| crystal | space group | method | result |
|---|---|---|---|
| Au1 Se1 Te1 | P2/c, No. 13 | r2SCAN+rVV10 | L* 84; CIE a* -2; b* 9; C*$_{ab}$ 9 |
| Nb1 Pt12 Ti3 | P4/mmm, No. 123 | r2SCAN | DOS at E$_{F}$ with SOC 0.54 per eV per atom; E$_{coh}$ (SOC) 5.94 eV atom⁻¹ |